When Cs2NaAsO4 in P2_1/m, monoclinic (T = 300 K) is calculated with DFT-r2SCAN, the cubic anharmonicity of the forces at classical thermal amplitudes as a percentage of the harmonic term is 19, the % of heat-carrying phonon scattering from 4ph processes is 22 and the coherences' conductivity κ<sub>C</sub> as a percentage of total lattice thermal conductivity is 22.
We ran DFT-r2SCAN on rock-salt ZrN in Fm-3m, #225 (temp. 300 K) and found that its cubic anharmonicity of the forces at classical thermal amplitudes as a percentage of the harmonic term is 14, its % of heat-carrying phonon scattering from 4ph processes is 22 and its coherences' conductivity κ<sub>C</sub> as a percentage of total lattice thermal conductivity is 0.00.
When NiFeS<sub>4</sub> in P2<sub>1</sub>/c, #14 (temp. 600 K) is calculated with DFT-r2SCAN, the cubic anharmonicity of the forces at classical thermal amplitudes as a percentage of the harmonic term is 17, the % of heat-carrying phonon scattering from 4ph processes is 10 and the coherences' conductivity κ<sub>C</sub> as a percentage of total lattice thermal conductivity is 3.
We ran DFT-r2SCAN on PdF<sub>4</sub> in Fdd2, #43 (temp. 300 K) and found that its cubic anharmonicity of the forces at classical thermal amplitudes as a percentage of the harmonic term is 17, its % of heat-carrying phonon scattering from 4ph processes is 15 and its coherences' conductivity κ<sub>C</sub> as a percentage of total lattice thermal conductivity is 6.
When brannerite-type MnV<sub>2</sub>O<sub>6</sub> (temp. 600 K) is calculated with r2SCAN+U, the cubic anharmonicity of the forces at classical thermal amplitudes as a percentage of the harmonic term is 22, the % of heat-carrying phonon scattering from 4ph processes is 17 and the coherences' conductivity κ<sub>C</sub> as a percentage of total lattice thermal conductivity is 29.
We ran r2SCAN+rVV10 on Pt2SnS6 in C2/m (at 300 K) and found that its cubic anharmonicity of the forces at classical thermal amplitudes as a percentage of the harmonic term is 14, its % of heat-carrying phonon scattering from 4ph processes is 5 and its coherences' conductivity κ<sub>C</sub> as a percentage of total lattice thermal conductivity is 0.00.
We ran r2SCAN+rVV10 on 2H-LaBr2 in P63/mmc (at 600 K) and found that its cubic anharmonicity of the forces at classical thermal amplitudes as a percentage of the harmonic term is 30, its % of heat-carrying phonon scattering from 4ph processes is 22 and its coherences' conductivity κ<sub>C</sub> as a percentage of total lattice thermal conductivity is 2.
We ran DFT-r2SCAN on BaGd<sub>2</sub>PtO<sub>5</sub> in P4/mbm, #127 (temp. 600 K) and found that its cubic anharmonicity of the forces at classical thermal amplitudes as a percentage of the harmonic term is 22, its % of heat-carrying phonon scattering from 4ph processes is 16 and its coherences' conductivity κ<sub>C</sub> as a percentage of total lattice thermal conductivity is 33.
When TlGe3TaO9 in P-6c2 (at 300 K) is calculated with DFT-r2SCAN, the cubic anharmonicity of the forces at classical thermal amplitudes as a percentage of the harmonic term is 15.
We ran DFT-r2SCAN on X2-Y<sub>2</sub>SiO<sub>5</sub> in C2/c, #15 (temp. 300 K) and found that its cubic anharmonicity of the forces at classical thermal amplitudes as a percentage of the harmonic term is 14, its % of heat-carrying phonon scattering from 4ph processes is 8 and its coherences' conductivity κ<sub>C</sub> as a percentage of total lattice thermal conductivity is 13.
We ran r2SCAN+U on LaMoO<sub>4</sub> in Cmcm, #63 (temp. 300 K) and found that its cubic anharmonicity of the forces at classical thermal amplitudes as a percentage of the harmonic term is 16, its % of heat-carrying phonon scattering from 4ph processes is 6 and its coherences' conductivity κ<sub>C</sub> as a percentage of total lattice thermal conductivity is 7.
When Cu<sub>2</sub>CdGeTeS<sub>3</sub> in Cm, #8 (temp. 300 K) is calculated with DFT-r2SCAN, the cubic anharmonicity of the forces at classical thermal amplitudes as a percentage of the harmonic term is 22, the % of heat-carrying phonon scattering from 4ph processes is 16 and the coherences' conductivity κ<sub>C</sub> as a percentage of total lattice thermal conductivity is 3.
We ran DFT-r2SCAN on LaGaTeO<sub>6</sub> in P-31c, #163 (temp. 300 K) and found that its cubic anharmonicity of the forces at classical thermal amplitudes as a percentage of the harmonic term is 13, its % of heat-carrying phonon scattering from 4ph processes is 4 and its coherences' conductivity κ<sub>C</sub> as a percentage of total lattice thermal conductivity is 5.
When Tl4ThTe4 in C2/m (at 300 K) is calculated with r2SCAN+rVV10, the cubic anharmonicity of the forces at classical thermal amplitudes as a percentage of the harmonic term is 26, the % of heat-carrying phonon scattering from 4ph processes is 14 and the coherences' conductivity κ<sub>C</sub> as a percentage of total lattice thermal conductivity is 19.
When Mn<sub>3</sub>Pt in P-4m2, #115 (temp. 600 K) is calculated with DFT-r2SCAN, the cubic anharmonicity of the forces at classical thermal amplitudes as a percentage of the harmonic term is 23, the % of heat-carrying phonon scattering from 4ph processes is 11 and the coherences' conductivity κ<sub>C</sub> as a percentage of total lattice thermal conductivity is 7.
When BaTbAgTe3 in Cmcm (at 300 K) is calculated with r2SCAN+rVV10, the cubic anharmonicity of the forces at classical thermal amplitudes as a percentage of the harmonic term is 22, the % of heat-carrying phonon scattering from 4ph processes is 12 and the coherences' conductivity κ<sub>C</sub> as a percentage of total lattice thermal conductivity is 8.
When Co<sub>3</sub>MnSe<sub>4</sub> in P-43m, #215 (temp. 300 K) is calculated with DFT-r2SCAN, the cubic anharmonicity of the forces at classical thermal amplitudes as a percentage of the harmonic term is 20, the % of heat-carrying phonon scattering from 4ph processes is 8 and the coherences' conductivity κ<sub>C</sub> as a percentage of total lattice thermal conductivity is 1.
We ran DFT-r2SCAN on TmCuS<sub>2</sub> in Pnma, #62 (temp. 300 K) and found that its cubic anharmonicity of the forces at classical thermal amplitudes as a percentage of the harmonic term is 22, its % of heat-carrying phonon scattering from 4ph processes is 19 and its coherences' conductivity κ<sub>C</sub> as a percentage of total lattice thermal conductivity is 9.
We ran DFT-r2SCAN on brown phase BaNd<sub>2</sub>CuO<sub>5</sub> (temp. 600 K) and found that its cubic anharmonicity of the forces at classical thermal amplitudes as a percentage of the harmonic term is 21, its % of heat-carrying phonon scattering from 4ph processes is 14 and its coherences' conductivity κ<sub>C</sub> as a percentage of total lattice thermal conductivity is 26.